Calculated properties

r²SCAN+U run on monoclinic YbFeP2O8 in C2/m, No. 12 finished: magnetic moment = 0.0 μB per atom
PBEsol+U run on GdSbO4 in P2/c finished: calculated bandgap = 2.3 eV